Computed values

Within r2SCAN with spin–orbit coupling, Ag2BaGeSTe3 (P1) (remark: The undoped crystal's own electrons and holes change the coefficient by 10 μV/K or more up to 10¹⁹ per cm³ at 600 K and up to 10¹⁹ at 900 K, and the second set's often at heavier doping and lower temperature too. Those values, of which some even have their sign reversed, hang on the gap, and on giving electrons and holes the same relaxation time. r2SCAN usually makes a gap too narrow. HSE06 gives these bands a gap of 0.65 eV) is found to have a n_i(300 K) of 7.1e+16 cm^-3, a n_i(600 K) of 2.4e+18 cm^-3 and a n_i(900 K) of 1e+19 cm^-3.